r2SCAN+rVV10 run on LaGaSe2 (C2) finished: electric field gradient Vzz at La = 2.30 ×10²¹ V/m², quadrupole asymmetry parameter for lanthanum = 0.18, size of the La NMR quadrupolar coupling CQ = 11.5 MHz, highest pure quadrupole resonance frequency of lanthanum = 2.45 MHz, electric field gradient Vzz at Ga = -7.65 ×10²¹ V/m², quadrupole asymmetry parameter for gallium = 0.42
r2SCAN+rVV10 run on tungsten sulfide selenide (P-3m1), at 300 K finished: median phonon MFP for thermal transport = 290 nm, v_median of heat-carrying phonons = 2.7 km/s, median phonon lifetime (heat-carrying modes) = 68 ps
r²SCAN run on KNaZnO2 (C2/c) finished: size of the Na NMR quadrupolar coupling CQ = 4.29 MHz, highest pure quadrupole resonance frequency of sodium = 2.23 MHz, electric field gradient Vzz at Zn = -5.75 ×10²¹ V/m², quadrupole asymmetry parameter for zinc = 0.21, size of the Zn NMR quadrupolar coupling CQ = 17.0 MHz, highest pure quadrupole resonance frequency of zinc = 5.05 MHz
r²SCAN run on strontium hafnium oxide (P4mm) (remark: has imaginary modes) finished: largest imaginary phonon frequency = -168 cm^-1, largest phonon frequency in the Brillouin zone = 875 cm^-1, highest longitudinal-optic mode frequency at the Brillouin zone centre = 758 cm^-1
PET-OMat-S+D3(BJ) (machine-learned potential) run on Li2HCl (R-3m) finished: ΔHf = -1.20 eV/atom
r2SCAN+rVV10 run on amorphous Al19.3Ti9.6Zr4.8Bi3.3O62.9 (remark: a learned potential made the glass) finished: minimum thermal conductivity κ_min at 300 K from the Cahill model = 1.2 W/mK, Cahill-Pohl minimum thermal conductivity at high temperature = 1.4 W/mK, longitudinal sound velocity = 6.11 km/s, shear wave velocity = 3.31 km/s
HSE run on C10H32CuN2O14P4 (P-1) finished: max. abs. magnetic moment per Cu atom (within atomic spheres) = 0.79 μB
HSE06+D3(BJ) run on hexagonal Sb2Te (P-3m1) finished: atomic volume = 29.6 Å^3/atom
r2SCAN+U run on NiPd2F6 (Pbcn) finished: net magnetic moment μ = 0.00 μ_B/atom
r²SCAN run on Hf3Pd4Si4 (Immm) finished: C44 = 90.8 GPa, C55 = 88.3 GPa, C66 = 110 GPa
r2SCAN+U run on LiTlUBr6 (P-31c) finished: calculated VBM–CBM gap = 1.55 eV
r²SCAN run on Al2S3 (C2/m) finished: convex hull distance ΔE_hull = 28 meV atom⁻¹, E_coh = 4.42 eV/atom, density = 2.65 g/cc [measured: Al2S3 (P61): cohesive energy = 4.59 eV per atom (heats of formation); Al2S3 (wurtzite): density = 2550 kg/m³]
r2SCAN with independent particles and HSE06's gap, where absorption reaches 1 per μm run on Cs2SnP2 (Ibam), gap: HSE06, wavelength: 589, thickness: 500 (remark: by direct transitions alone, 0.37 eV above the indirect gap) finished: threshold energy hν for an absorption coefficient of 1 per micron = 2.52 eV
r²SCAN run on YVMnSi2 (I-4m2) finished: resistivity–mean free path product along the worst axis = 30.1 ×10⁻¹⁶ Ω m², current spin polarisation P = 2 %
r²SCAN run on lithiowodginite (LiTa3O8), (22-1) slab, top layer O, then O, 2 O, O, O and LiTa3, from the bulk band edges finished: surface electron affinity (EA) = 4.10 eV
HSE run on thorium tritelluride (Cmcm) finished: calculated VBM–CBM gap = 0.76 eV